Crystal, Symmetry, Method, Result
Y5In2O, "Pnma, No. 62", DFT (r2SCAN), mean atomic volume 25.5 Å^3/atom
europium(III) perchlorate (Eu(ClO4)3), "P63/m, No. 176", DFT (r2SCAN), "number of 2p electrons per oxygen atom in filled states 4.6; oxygen 2p band centre (filled states only, valence band top at zero) -2.81 eV"
Pd7In3, "C2/m, No. 12", DFT (r2SCAN), N(EF) 0.28 per eV per atom
PaOBr3, C2/m, r2SCAN+rVV10, "number of 6d electrons per protactinium atom in filled states 1.8; protactinium 6d band centre (filled states only, valence band top at zero) -3.00 eV; number of 5f electrons per protactinium atom in filled states 1.5; protactinium 5f band centre (filled states only, valence band top at zero) -1.72 eV; number of 2p electrons per oxygen atom in filled states 4.5; oxygen 2p band centre (filled states only, valence band top at zero) -3.75 eV"